Computed values

At the PET-MAD-S 1.6 (machine-learned potential) level, Hf2Nb4CN5 (space group P3m1) shows a volume per atom of 11.2 A^3/atom.
According to r2SCAN+U+rVV10, VO(HPO4)·4H2O (space group #2) has a volume per atom of 8.3 A^3/atom.